Computed values

DFT (r2SCAN) predicts that Sr2Fe3O6Cl (P21) (remark: the magnetic order is undecided) has a net magnetic moment of 0.00 μB per formula unit.